Calculations on Ni$_4$SnAs$_3$ (#63) with r²SCAN yield a shear modulus G of 55.3 GPa and a modulus of elasticity in tension of 147 GPa.
With r²SCAN+U, we obtain for Ba3Mo2O2(PO4)4 (P-1) a shear modulus G of 29.7 GPa, a modulus of elasticity in tension of 74.1 GPa, a lateral contraction ratio ν of 0.25, a ρ$_{calc}$ of 4.29 g cm⁻³, a bulk modulus of 47.0 GPa and a universal anisotropy of 0.77.
With r²SCAN+U, we obtain for TlFeF4 (C2/c) a shear modulus G of 18.0 GPa, a modulus of elasticity in tension of 46.6 GPa, a lateral contraction ratio ν of 0.29, a ρ$_{calc}$ of 6.17 g cm⁻³, a bulk modulus of 36.9 GPa and a universal anisotropy of 5.9.
With r²SCAN, we obtain for C15 ScIr2 (Fd-3m) a shear modulus G of 107 GPa, a modulus of elasticity in tension of 279 GPa, a lateral contraction ratio ν of 0.30, a ρ$_{calc}$ of 14.3 g cm⁻³, a bulk modulus of 236 GPa and a universal anisotropy of 0.32.
As measured, V2O5 (Pmmn) has a bulk modulus of 50 GPa. As measured, V2O5 (shcherbinaite, Pmmn) has a density of 3.36 g/cm³ (synthetic). With r²SCAN+rVV10, we obtain for vanadium pentoxide (#62) a shear modulus G of 11.0 GPa, a modulus of elasticity in tension of 28.9 GPa, a lateral contraction ratio ν of 0.31, a ρ$_{calc}$ of 3.00 g cm⁻³, a bulk modulus of 21.7 GPa and a universal anisotropy of 1.4.
Calculations on MoCuAsS (#160) with r²SCAN+rVV10 yield a shear modulus G of 56 GPa and a modulus of elasticity in tension of 147 GPa.
With r²SCAN, we obtain for Sc2Pt2Ga3Si (Cm) a shear modulus G of 69.5 GPa, a modulus of elasticity in tension of 179 GPa, a lateral contraction ratio ν of 0.28, a ρ$_{calc}$ of 9.02 g cm⁻³, a bulk modulus of 137 GPa and a universal anisotropy of 0.50.
Calculations on LaScZnAl (#216) with r²SCAN yield a shear modulus G of 38.6 GPa, a modulus of elasticity in tension of 95.7 GPa, a lateral contraction ratio ν of 0.24, a ρ$_{calc}$ of 4.94 g cm⁻³, a bulk modulus of 61.8 GPa and a universal anisotropy of 1.4.
Calculations on Ca$_2$Rh$_2$InSn$_3$ (#8) with r²SCAN yield a shear modulus G of 38.5 GPa, a modulus of elasticity in tension of 98.9 GPa, a lateral contraction ratio ν of 0.28, a ρ$_{calc}$ of 7.07 g cm⁻³, a bulk modulus of 74.8 GPa and a universal anisotropy of 0.74.
With r²SCAN, we obtain for CaY(BO$_3$)$_2$ (#148) a shear modulus G of 40.0 GPa, a modulus of elasticity in tension of 106 GPa, a lateral contraction ratio ν of 0.33, a ρ$_{calc}$ of 3.33 g cm⁻³, a bulk modulus of 97.8 GPa and a universal anisotropy of 1.4.
Calculations on Zn4Be3H4Te5 (C2) with r²SCAN+rVV10 yield a shear modulus G of 28 GPa and a modulus of elasticity in tension of 69 GPa.
With r²SCAN, we obtain for Pt$_5$B$_2$ (#15) a shear modulus G of 34.0 GPa, a modulus of elasticity in tension of 97.5 GPa, a lateral contraction ratio ν of 0.43, a ρ$_{calc}$ of 17.6 g cm⁻³, a bulk modulus of 237 GPa and a universal anisotropy of 1.9.
Calculations on MnV2Ti5C8 (I4/mmm) with r²SCAN yield a shear modulus G of 205 GPa and a modulus of elasticity in tension of 493 GPa.
With r²SCAN, we obtain for GdNiGe$_3$ (#65) a shear modulus G of 70.4 GPa, a modulus of elasticity in tension of 173 GPa, a lateral contraction ratio ν of 0.23, a ρ$_{calc}$ of 7.97 g cm⁻³, a bulk modulus of 104 GPa and a universal anisotropy of 0.14.
Calculations on Bi8MoAs7S24 (P1) with r²SCAN+rVV10 yield a shear modulus G of 18 GPa and a modulus of elasticity in tension of 43 GPa.
With r²SCAN+U, we obtain for Zn$_2$CoMnO$_4$ (#7) a shear modulus G of 35 GPa and a modulus of elasticity in tension of 96 GPa.
Calculations on zinc cyanamide (#166) with r²SCAN+rVV10 yield a shear modulus G of 31 GPa and a modulus of elasticity in tension of 87 GPa.
Calculations on Sc$_3$MgAu$_4$ (#166) with r²SCAN yield a shear modulus G of 40.9 GPa, a modulus of elasticity in tension of 109 GPa, a lateral contraction ratio ν of 0.33, a ρ$_{calc}$ of 10.4 g cm⁻³, a bulk modulus of 106 GPa and a universal anisotropy of 0.32.
Calculations on Ba$_2$CaIrO$_6$ (#225) with r²SCAN yield a shear modulus G of 67.2 GPa, a modulus of elasticity in tension of 170 GPa, a lateral contraction ratio ν of 0.27, a ρ$_{calc}$ of 6.83 g cm⁻³, a bulk modulus of 122 GPa and a universal anisotropy of 0.36.
With r²SCAN, we obtain for YSc4S6 (Cmcm) a shear modulus G of 50.9 GPa, a modulus of elasticity in tension of 128 GPa, a lateral contraction ratio ν of 0.26, a ρ$_{calc}$ of 3.62 g cm⁻³, a bulk modulus of 88.7 GPa and a universal anisotropy of 0.48.
With r²SCAN, we obtain for HfNb2Fe (Cmcm) a shear modulus G of 47.4 GPa, a modulus of elasticity in tension of 129 GPa, a lateral contraction ratio ν of 0.36, a ρ$_{calc}$ of 10.1 g cm⁻³, a bulk modulus of 153 GPa and a universal anisotropy of 1.8.
Calculations on MgGa$_2$Te$_2$Se$_2$ (#1) with r²SCAN+rVV10 yield a shear modulus G of 18.8 GPa, a modulus of elasticity in tension of 47.9 GPa, a lateral contraction ratio ν of 0.27, a ρ$_{calc}$ of 4.80 g cm⁻³, a bulk modulus of 34.6 GPa and a universal anisotropy of 1.4.
With r²SCAN, we obtain for Ti5VC3 (C2/m) a shear modulus G of 120 GPa, a modulus of elasticity in tension of 301 GPa, a lateral contraction ratio ν of 0.25, a ρ$_{calc}$ of 4.72 g cm⁻³, a bulk modulus of 203 GPa and a universal anisotropy of 0.23.
Calculations on CaScSi$_2$ (#38) with r²SCAN yield a shear modulus G of 54.0 GPa, a modulus of elasticity in tension of 131 GPa, a lateral contraction ratio ν of 0.21, a ρ$_{calc}$ of 2.84 g cm⁻³, a bulk modulus of 74.4 GPa and a universal anisotropy of 0.30.
Calculations on BaCuScTe3 (P21/m) with r²SCAN+rVV10 yield a shear modulus G of 23.1 GPa, a modulus of elasticity in tension of 58.5 GPa, a lateral contraction ratio ν of 0.27, a ρ$_{calc}$ of 5.76 g cm⁻³, a bulk modulus of 41.0 GPa and a universal anisotropy of 0.81.
Calculations on ScPtGe (#62) with r²SCAN yield a shear modulus G of 54 GPa and a modulus of elasticity in tension of 144 GPa.
Calculations on Na$_2$MgSnS$_4$ (#10) with r²SCAN+rVV10 yield a shear modulus G of 36 GPa and a modulus of elasticity in tension of 89 GPa.
Calculations on LaAsS (#62) with r²SCAN+rVV10 yield a shear modulus G of 46 GPa and a modulus of elasticity in tension of 115 GPa.
With r²SCAN, we obtain for Cr$_3$S$_4$ (#63) a shear modulus G of 44 GPa and a modulus of elasticity in tension of 114 GPa.
Calculations on Ti$_2$PS$_2$ (#166) with r²SCAN+rVV10 yield a shear modulus G of 35.2 GPa, a modulus of elasticity in tension of 87.3 GPa, a lateral contraction ratio ν of 0.24, a ρ$_{calc}$ of 3.57 g cm⁻³, a bulk modulus of 48.2 GPa and a universal anisotropy of 2.8.
With r²SCAN, we obtain for K$_4$Ti$_3$S$_{14}$ (#15) a shear modulus G of 10.3 GPa, a modulus of elasticity in tension of 26.4 GPa, a lateral contraction ratio ν of 0.28, a ρ$_{calc}$ of 2.44 g cm⁻³, a bulk modulus of 19.2 GPa and a universal anisotropy of 1.8.
Calculations on PtGeS (#29) with r²SCAN+rVV10 yield a shear modulus G of 88 GPa and a modulus of elasticity in tension of 222 GPa.